DFT results

When monoclinic HoLiO₁₂P₄ [C2/c, #15] (absolute temperature 300 K) is calculated with DFT-r2SCAN, the κL is 2.8 W m-1 K-1, the isotopically pure lattice thermal conductivity is 2.8 W m-1 K-1, the phonon thermal conductivity for a grain size of 100 nm is 2.1 W m-1 K-1, the lattice thermal diffusivity (D_lat) is 1.3 mm²/s, the isochoric volumetric heat capacity is 2.13 MJ/(m³ K) and the heat-capacity-weighted anharmonic linewidth-to-frequency ratio in percent is 1.7.

We ran DFT-r2SCAN on tetragonal Al₂Au₂Sr [P4/nmm, #129] and found that its pressure shift rate of the highest-frequency vibrational mode is 9.6 cm-1/GPa, its Grüneisen parameter γi of the highest-wavenumber mode is 2.80, its smallest Gruneisen parameter of phonon modes at 50 cm-1 and above is 1.3 and its bulk modulus is 82 GPa.

We ran DFT-r2SCAN on ε-FeSi [P2₁3, #198] (elements: metals) and found that its lowest formation energy of an AB + BA antisite defect pair is 2.29 eV.

When the (211) surface of Cu5Sc5O13 [P1] (ending in O over 2 O and, on the other side, ending in O over O and 3 O) is calculated with DFT-r2SCAN, the average surface energy of the two slab faces is 0.93 J m⁻² and the directionally averaged mean tensile surface stress f is 1.4 N/m.

We ran r²SCAN+rVV10 on the (102) facet of orthorhombic AsMgPSi [I2₁2₁2₁, #24] and found that its E_surf is 0.95 J m⁻².

When cubic BaF₆Sn [Fm3̄m, #225] is calculated with r²SCAN shifted to the HSE06 gap, the n∞ is 1.34, the high-frequency dielectric constant ε∞ is 1.79, the index of refraction at 589 nm is 1.34, the V-number is 86, the direct absorption edge (α = 1 μm⁻¹) is 8.74 eV and the computed optical absorption onset relative to Eg is 0.58 eV.

When orthorhombic In₄S₄SeTe [Imm2, #44] (+3% shear, axes [010] and [001]) is calculated with DFT-HSE06, the computed electronic band gap is 2.42 eV.

We ran DFT-r2SCAN on rhombohedral Eu₆O₁₂Se [R3̄, #148] and found that its valence-band hole effective mass within the ab plane is 17 m_0 and its effective mass of holes in the c direction is 3.8 m_0.

When tetragonal La₃Sn₁₂Y [P4/mmm, #123] is calculated with DFT-r2SCAN, the CIE L* is 88, the CIELAB a* is -1, the CIELAB b* is 3 and the C*ab is 3.

When tetragonal CoSnTi₄ [P4/mcc, #124] is calculated with DFT-r2SCAN, the density is 5.97 g/cm³.

We ran r²SCAN+SOC on holes in marcasite FeTe₂ (remark: The undoped crystal's own electrons and holes change the coefficient by 10 μV/K or more up to 10¹⁹ per cm³ at 600 K and up to 10²⁰ at 900 K, and the second set's often at heavier doping and lower temperature too. Those values hang on the gap, and on giving electrons and holes the same relaxation time. r2SCAN usually makes a gap too narrow) and found that its maximum S²σ/τ at 300 K is 5.1 ×10¹⁰ W/(m K² s), its maximum S²σ/τ at 600 K is 13 ×10¹⁰ W/(m K² s) and its maximum S²σ/τ at 900 K is 22 ×10¹⁰ W/(m K² s).

When a native O interstitial (Oᵢ) in monoclinic Ba₂GeO₄ [P2₁/c, #14] is calculated with DFT-HSE06 (remark: further charges may be stable), the double donor level (2+/+) above Ev is 0.96 eV, the double donor level (2+/+) below Ec is 4.86 eV, the donor level (+/0) above Ev is 1.02 eV, the donor level (+/0) below Ec is 4.81 eV, the transition level (0/2-) above Ev is 2.62 eV and the transition level (0/2-) below Ec is 3.21 eV.